Calculated properties

| Formula | Functional | Remark | Valence band offset of ZrO2 with respect to Gd3NbO7 [eV] | Conduction band offset of ZrO2 with respect to Gd3NbO7 [eV] |
|---|---|---|---|---|
| cubic ZrO2 (110) grown on Gd3NbO7 (100) | r2SCAN+rVV10 with HSE06 band edges | 4f levels left out | 0.10 | 0.83 |